Simulation summary

compound & symmetry & system & functional & remark & result \\
\hline
AgCu₂Sn₂ & P-6m2 & - & SOGGA & - & DOS within ~0.2 eV of E_F 0.360 states/eV per atom \\
NiCo₃ & Pm-3m & cell parameters taken from MoCo₃ & LDA & - & DOS within ~0.2 eV of E_F 1.144 states/eV per atom; average electron speed at the Fermi level 3.038 10⁵ m/s; degree of spin polarisation around E_F -71.50 %; maximum spin magnetic moment on a single atom 1.680 Bohr magnetons \\
Zr₃MoRu₂Si₃ & Amm2 & - & GGA-PBEsol & doubtful: the average over energy may be far from the value at the Fermi level itself, and can even change the other way & DOS within ~0.2 eV of E_F 0.351 states/eV per atom \\
In3Se2S2 & C2/m & - & r2SCAN+D3(BJ)-ATM & - & DOS within ~0.2 eV of E_F 0.177 states/eV per atom \\
ScGeTe₄ & Cmc2₁ & freestanding sheet, 2 ML & SOGGA & - & DOS within ~0.2 eV of E_F 0.395 states/eV per atom \\
hexagonal TeSb₂ & - & pressure: 1 GPa & rev-vdW-DF2 & - & DOS within ~0.2 eV of E_F 0.069 states/eV per atom \\
MgNiP(1 0 0) slab & P4/nmm & 5.6 Å thick & GGA-PBEsol & - & DOS within ~0.2 eV of E_F 0.632 states/eV per atom \\
YPd2Al3 & P6/mmm & - & LDA & - & DOS within ~0.2 eV of E_F 0.394 states/eV per atom \\